Computed values

| crystal | space group | functional | magnetic moment [μB/atom] |
|---|---|---|---|
| Li2SrGeS4 | I-42m, no. 121 | DFT-HSE06 | 0.00 |